Computed values

- Ti5VC6 [C2/m]: r2SCAN elongation of the equilibrium shape 1, flatness of the equilibrium shape 1, mean surface energy of the equilibrium shape 1.634 J/m², formation energy of a 5 nm particle -0.761 eV per atom, sphericity of the equilibrium shape 0.81
- monoclinic CaZrSiO5(110) surface [C2/c], O-terminated, with CaSiO, O and O beneath: r2SCAN calculated gap at face 4.13 eV
- orthorhombic Ca2BiVO6 [Cmc21]: r2SCAN electronic permittivity 3.85, ionic permittivity 8.43, refractive index 1.96, birefringence 0.165, reflectance below the gap 0.106, electronic polarisability 17.1 Å³ per formula unit
- tetragonal BeHgZn2Te4 [I-4], In-on-Zn substitution (site 2 of 2), substitution level 1/10: PBEsol calculated widest gap near the Fermi level 0.929 eV, calculated gap between filled and empty levels 0.000 eV
- tetragonal Y5PdZn4 [P4/mmm]: r2SCAN states at the Fermi level per eV per atom of its element (Y 4d) 1.14, states at the Fermi level per eV per atom of its element (Pd 4d) 0.12, states at the Fermi level per eV per atom of its element (Zn 3d) 0.021
- Ti2TaNbC3 [P21/m], 2 + 2 superlattice: PBEsol energy of formation -0.80 eV/atom
- monoclinic Y2MgPtO6 [P21/c]: r2SCAN volume 11.5 Å³/atom
- hexagonal Hf2ZnC [P63/mmc]: SCAN calculated band gap 0.00 eV
- orthorhombic Na3POS3 [Cmc21]: r2SCAN energy of formation -1.41 eV/atom
- tetragonal PrCoGe [P4/nmm]: PBEsol density of states within about 0.4 eV of the Fermi level 2.581 states/eV per atom, spin polarisation near the Fermi level 72.89 %, largest spin moment on one atom 1.957 μB
- orthorhombic LaSc3Ga4 [Pmma]: r2SCAN absorption of a small sphere in water (400 to 700 nm) 13 μm²/μm³, absorption of a small sphere in water (700 to 1350 nm) 4.6 μm²/μm³
- HfSe2/ZrSe2 van der Waals heterostructure: r2SCAN+rVV10 binding energy 13.8 meV/Å², spacing 3.42 Å, interface dipole -0.0316 eV
- orthorhombic La3RhAg [Cmcm]: r2SCAN elastic constant (C11) 70.6 GPa, elastic constant (C12) 35.9 GPa, elastic constant (C13) 55.9 GPa, elastic constant (C22) 43.0 GPa, elastic constant (C23) 31.7 GPa, elastic constant (C33) 69.8 GPa
- Ti3SiC2(0001)/4H-SiC(0001) contact with P replacing Si at the interface, incorporated dose: 3.05x10^14 at/cm2: r2SCAN (remark: the cell has a built-in field; an idealized interface; this method failed its lab check on Si and Ge) electron barrier 0.43 eV, hole barrier 2.17 eV
- tetragonal Ba2PdAu4Ga3 [P-4m2]: r2SCAN states at Fermi level with spin-orbit coupling 0.44 per eV per atom
- MgVO3 [Cmcm]: r2SCAN+U (remark: the magnetic order is undecided) largest atomic moment 0.72 μB, magnetisation 0.00 T, lead of parallel spins over the best other order 0.0 meV per magnetic atom